{"compound": "InCuBaSe3", "space_group": "Cmcm", "method": "r2SCAN+rVV10 shifted to the HSE06 gap", "calculated absorption onset energy minus bandgap [eV]": 0.10, "energy at which direct absorption first reaches 10 per micrometre [eV]": 2.05, "α_direct at λ = 589 nm [per μm]": 13, "limiting efficiency of a 0.5-micrometre-thick solar cell based on the direct absorption spectrum [%]": 26.3}
{"compound": "MnBaRbS4", "space_group": "P21/m", "method": "r2SCAN+rVV10 shifted to the HSE06 gap", "calculated absorption onset energy minus bandgap [eV]": 0.18, "energy at which direct absorption first reaches 10 per micrometre [eV]": 1.66, "α_direct at λ = 589 nm [per μm]": 16, "limiting efficiency of a 0.5-micrometre-thick solar cell based on the direct absorption spectrum [%]": 29.3}